DFT results

Q: What does LAK give for Zr2CSb (space group P63/mmc)?
A: The cell volume V (Z = 2) is 148.4 Å³.

Q: What does DFT (PBEsol) give for tetragonal Ta2OsIr (space group P4/mmm)?
A: The volume of the conventional unit cell is 62.92 Å³ and the number of formula units Z is 1.

Q: What does r2SCAN+rVV10 give for TlTe (space group Pm-3m)?
A: The unit cell volume (Z = 1) is 60.90 Å³ and the volume per atom is 30.45 Å³.

Task: estimate the r2SCAN+SOC result for Sr4Au6AlGa (space group Fmm2).
Answer: unit-cell volume 1211 Å³, number of formula units Z 4 and volume per atom 25.23 Å³

Q: What does r2SCAN meta-GGA give for B2 MgAu (space group Pm-3m)?
A: The volume of the unit cell is 34.89 Å³ and the number of atoms in the cell is 2.

Task: estimate the HSE06 hybrid DFT result for rhombohedral AlCrV2O6 (space group R3).
Answer: volume of the conventional unit cell (hexagonal axes) 287.7 Å³ and number of atoms in the cell 30

Task: estimate the DFT (PBEsol) result for monoclinic GeO2 (space group Cc).
Answer: unit cell volume (24 atoms) 390.5 Å³ and volume per atom 16.27 Å³

Q: What does DFT (PBE) give for zincblende InSb (space group F-43m)?
A: The unit cell volume is 289.7 Å³, the number of atoms in the cell is 8 and the volume per atom is 36.21 Å³.

Q: What does r2SCAN meta-GGA give for cubic LaCu4In (space group F-43m)?
A: The volume of the conventional unit cell is 399.1 Å³ and the number of formula units Z is 4.

Task: estimate the r2SCAN+D3(BJ)-ATM result for monoclinic CuSnO2 (space group C2/m).
Answer: cell volume 266.6 Å³ and number of formula units Z 4

Q: What does r2SCAN meta-GGA give for orthorhombic KNbO3?
A: The cell volume V (10 atoms) is 130.2 Å³.

Q: What does PBEsol+D3 give for tetragonal GeBr4 (space group I-42m)?
A: The conventional cell volume (10 atoms) is 307.9 Å³.